Simulation summary

formula  symmetry  case  functional  remark  result
Hg5Te4Se  R3m  (10-11) surface, ending in half a plane of Hg over Te, Hg and Se  r2SCAN+rVV10  -  work function Φ 4.2 eV
interstitial chlorine segregated at the Y3Si5(0001)/Si(111) interface  -  1.3 x 10^14 cm^-2  hybrid DFT (HSE06)  another sort of site lies lower; a lone dopant may differ; an idealized interface; the same calculation in r2SCAN failed its lab check  E_seg (from bulk Si) -3.08 eV; segregation energy from bulk Y3Si5 -1.08 eV; partition energy ΔE_part (Y3Si5 − Si) -2.00 eV; electron Schottky barrier height shift, doped minus undoped 0.06 eV
Li3ScNp2Se6  C2/m  237Np Mössbauer spectrum  DFT (r2SCAN)  -  isomer shift (IS) at the Np site relative to NpAl2 22 mm/s
Pb3SnO6 (11-20)  No. 148  8.9 Å thick film  hybrid DFT (HSE06)  -  avg. NN distance rNN 2.082 Å; geometric slab thickness excluding atomic radii 8.126 Å; separation of the closest pair of atoms 1.958 Å
AgInS2  No. 166  fluorine substitutional on sulfur (F_S), under the most favorable growth conditions for the defect  r2SCAN with HSE06 band edges  -  midgap formation energy 0.12 eV
Bi6RhO12  No. 148  -  DFT (r2SCAN)  -  highest magnetic moment on any atom 0.95 Bohr magnetons; saturation magnetization 0.00 T; ferromagnetic stabilization energy relative to the lowest competing magnetic order -61.4 meV per magnetic atom
Ag2CuPS4  No. 121  -  DFT (PBEsol)  -  formation energy -0.2 eV per atom
zincblende ZnSe  No. 216  Zn 2p3/2 core level  hybrid DFT (HSE06)  -  BE relative to the VBM 1018.24 eV
C8H7NO2S  P21/c  -  hybrid DFT (HSE06)  -  calculated electronic band gap 4.4 eV
SrInRhO4  No. 26  -  DFT (r2SCAN)  -  formation energy -1.9 eV per atom
(NH4)2Nd2(CO3)(C2O4)3·2H2O  No. 2  -  r2SCAN+rVV10  -  conduction-band density-of-states effective mass 7.0 m_0; effective conduction band density of states (300 K) 4.6e+20 cm^-3; CB1–CB2 separation 0.02 eV; effective mass of a hole (m*h) 3.9 m_0; mdh* 6.7 m_0; valence band effective density of states Nv at 300 K 4.3e+20 cm^-3
amorphous As39Te61  -  -  r2SCAN+rVV10  a learned potential made the glass  mass density (ρ) 5.435 g/cm^3; mean coordination number 2.50; average bond distance 2.673 Å; energy of formation from the elements 0.118 eV per atom
CsRbBeCl4  P21/m  -  hybrid DFT (HSE06)  -  calculated direct band gap 7.02 eV; calculated band gap with SOC 6.97 eV
Cu2InGaTe2Se2 (110)  No. 5  top layer Cu, then Se, from the bulk band edges  hybrid DFT (HSE06)  -  surface EA 4.4 eV
Sc4Hf2Sn3N3  No. 15  -  DFT (r2SCAN)  -  electric field gradient Vzz at Hf 8.15 ×10²¹ V/m²; EFG asymmetry parameter η at the Hf site 0.18; Hf NQCC (absolute value) 664 MHz; highest ν_NQR(Hf) 142 MHz
CdGaAsS  No. 160  vacant cadmium site (Va_Cd)  DD-RSH-CAM  -  (-1/-2) charge transition level above the VBM 0.87 eV; (-1/-2) charge transition level below the CBM 0.76 eV
ZrCl4  No. 13  scheme: MBD-FI, parts: chains  the tool for HSE06 with many-body dispersion  -  inter-chain binding energy per unit length from dispersion-uncorrected HSE06 -24 meV/Å
Mg3CdZn2Te6  Cm  -  DFT (PBEsol)  -  volume 32 A^3/atom
La8CoGa2  No. 12  -  DFT (r2SCAN)  -  electric field gradient Vzz at Co -0.79 ×10²¹ V/m²; EFG asymmetry parameter η at the Co site 0.94; Co NQCC (absolute value) 8.02 MHz; highest ν_NQR(Co) 1.56 MHz; electric field gradient Vzz at Ga -3.00 ×10²¹ V/m²; EFG asymmetry parameter η at the Ga site 0.65
Fm-3m YH2(111) on I41/amd MoB(001)  -  -  r2SCAN+rVV10  -  ideal work of separation 2.93 J m-2; minimum atom–atom distance between film and substrate 1.82 Å; interfacial contact potential -1.75 eV
HfTa2Ge2  No. 127  antimony substitutional on germanium (Sb_Ge), 1 out of 12  hybrid DFT (HSE06)  doubtful: it includes the strain energy of another functional's geometry  energy of substitution 1.8 eV
CdMgPtSb  No. 216  -  DFT (r2SCAN)  -  electronic density of states near the Fermi level (within about 0.2 eV) 0.505 states/eV per atom; average Fermi velocity 7.102 10⁵ m/s
PmZn3P3  No. 194  -  DFT (r2SCAN)  4f levels left out  E_above_hull 0.0 meV atom⁻¹; calculated density 5.18 g/cm^3
CoNi4Zn3  No. 123  -  DFT (r2SCAN)  -  net spin moment 0.0 μ_B/atom